First-principles data

PBE gives ZnGeN2 in No. 31 a cell volume of 95.68 Å³ and a number of formula units Z of 2.

r2SCAN+D3(BJ) predicts that Lu2CAt2 in No. 164 has a unit cell volume (Z = 1) of 133.5 Å³.

r2SCAN predicts that ordered Na0.5Li0.5YC in No. 139 has a conventional cell volume (12 atoms) of 244.9 Å³ and a volume per atom of 20.41 Å³.

r2SCAN predicts that CaTiN2 (calcium titanium nitride) in No. 129 has a cell volume of 107.4 Å³ and a number of atoms in the cell of 8.

LDA predicts that CaPbTe2 (calcium lead telluride) in No. 123 has a unit cell volume (Z = 1) of 125.3 Å³.

PET-OMAD-S (machine-learned potential) gives pyrite-type PtAs2 a unit cell volume (12 atoms) of 215.0 Å³.

MACE-MPA-0 (machine-learned potential) gives Co3Ge2 (cobalt germanide) in No. 187 a cell volume of 65.13 Å³ and a number of atoms in the cell of 5.

PBEsol gives NiAg4Al5 in P3m1 a cell volume of 154.8 Å³ and a number of atoms in the cell of 10.

PET-OMat-S (machine-learned potential) predicts that Hg4SnSe5 (mercury tin selenide) in No. 139 has a conventional cell volume of 502.0 Å³ and a number of atoms in the cell of 20.

MACE-MPA-0 (machine-learned potential) gives Ta3WGe3 in R3m a volume of the conventional unit cell (hexagonal axes, Z = 3) of 356.3 Å³.

PBEsol gives In2BAlN4 in No. 82 a volume of the unit cell of 177.8 Å³, a number of atoms in the cell of 16 and a volume per atom of 11.11 Å³.

r2SCAN predicts that ZrPd in P4/nmm has a cell volume of 74.76 Å³ and a number of atoms in the cell of 4.